{"formula": "NdCo₉Ga₄", "sg": "I4/mcm", "xc": "r2SCAN", "ρ [g cm⁻³]": 8.46, "energy above the lowest-energy combination of other phases [meV/atom]": 56, "DOS at E_F [per eV per atom]": 0.84}
{"formula": "amorphous Zn₃₀.₉In₉.₂Ga₆O₅₃.₈", "xc": "r2SCAN+rVV10", "remark": "a learned potential made the glass", "mass density [g cm⁻³]": 5.79}